When monoclinic CaRuGe2 [P2_1/m] is calculated with r²SCAN, the E_above_hull is 30 meV atom⁻¹, the atomisation energy per atom is 4.57 eV atom⁻¹, the density of states at the Fermi level is 0.41 per eV per atom, the band-structure Sommerfeld coefficient γ_band is 3.88 mJ/(mol K²) and the ρ is 6.01 g/cm3. When orthorhombic PbTi2O6 [Pbcn] is calculated with r2SCAN, harmonic, at constant volume, the harmonic vibrational heat capacity at 298 K calculated with r2SCAN is 171.0 J/(mol K). When rhombohedral Zr2BiS [R3m] is calculated with r²SCAN, the E_above_hull is 112 meV atom⁻¹, the atomisation energy per atom is 5.21 eV atom⁻¹, the density of states at the Fermi level is 0.59 per eV per atom, the band-structure Sommerfeld coefficient γ_band is 5.60 mJ/(mol K²), the ρ is 8.12 g/cm3 and the SOC-corrected formation energy is -1.042 eV atom⁻¹. We ran PET-OMat, harmonic, on a structure that the potential relaxed and DFT didn't on BaV2Sb2 [P-1] and found that its first phononic band gap edge ratio from a machine-learned interatomic potential (upper/lower, 1 when there is no gap) is 1, its vibrational zero-point energy calculated with a machine learning force field is 26.5 meV atom⁻¹ and its harmonic lattice entropy at 298 K from ML force field phonons is 200.0 J/(mol K). We ran PBEsol+DMFT on 1T-vanadium diselenide (VSe2) (under biaxial strain of -1.6% in the (0001) plane) and found that its γ is 10.065 mJ/(mol K²). We ran PBEsol+DMFT on rhombohedral nickel(II) telluride (NiTe) [R-3m] (+1% strain applied along the [1-100] axis) and found that its γ is 3.992 mJ/(mol K²). When cubic Sc6AlSnC2 [Fm-3m] is calculated with PBEsol, the directionally averaged linear coefficient of thermal expansion (CTE) at 300 K is 7.670 10⁻⁶/K, the macroscopic Grüneisen parameter at 300 K is 1.246, the C_p(300 K) is 217.7 J/(mol K) and the S(298.15 K) is 242.2 J/(mol K). When monoclinic Ca4FeO5 [C2/m] is calculated with r2SCAN+U, the vibrational contribution to the entropy at 50 K is 7 J/(mol K), the vibrational contribution to the entropy at 100 K is 40 J/(mol K), the vibrational contribution to the entropy at 200 K is 131 J/(mol K), the vibrational contribution to the entropy at 298 K is 208 J/(mol K), the vibrational contribution to the entropy at 600 K is 366 J/(mol K) and the vibrational contribution to the entropy at 1000 K is 490 J/(mol K). We ran r2SCAN+U on cubic YCu3Rh4O12 [Im-3] and found that its E_above_hull is 44 meV atom⁻¹, its density of states at the Fermi level is 0.17 per eV per atom, its band-structure Sommerfeld coefficient γ_band is 8.0 mJ/(mol K²) and its ρ is 7.13 g/cm3. We ran r²SCAN on tetragonal Sc5NiAl4 [P4/mmm] and found that its E_above_hull is 46 meV atom⁻¹, its atomisation energy per atom is 4.39 eV atom⁻¹, its density of states at the Fermi level is 0.41 per eV per atom, its band-structure Sommerfeld coefficient γ_band is 9.7 mJ/(mol K²) and its ρ is 3.52 g/cm3. We ran PBEsol+DMFT on tetragonal ordered W0.5Mo0.5Pt [P4/mmm] and found that its γ is 4.188 mJ/(mol K²). We ran r²SCAN on tetragonal Hf5Fe4Rh [P4/mmm] and found that its E_above_hull is 45 meV atom⁻¹, its atomisation energy per atom is 5.89 eV atom⁻¹, its density of states at the Fermi level is 0.38 per eV per atom, its band-structure Sommerfeld coefficient γ_band is 9.0 mJ/(mol K²), its ρ is 12.77 g/cm3 and its SOC-corrected formation energy is -0.312 eV atom⁻¹.